DFT results

Mn₂N (dimanganese nitride) (No. 194), ε_biax = +2.4% in the (0001) plane; PBEsol+DMFT; electronic specific heat coefficient: 9.459 mJ/(mol K²)
MgCoPtIn (P4/mmm), 1 + 1 superlattice; PBEsol+DMFT; electronic specific heat coefficient: 5.208 mJ/(mol K²)
Al2 Ni2 Sc1 (No. 129); PBEsol+DMFT; electronic specific heat coefficient: 7.430 mJ/(mol K²)
Nb1 Ti1 (No. 221); PBEsol+DMFT; electronic specific heat coefficient: 12.232 mJ/(mol K²); vs measured: Ti0.5Nb0.5 (alloy, Im-3m): Sommerfeld coefficient 10.76 mJ/(mol K²) (normal state, low-temperature specific heat)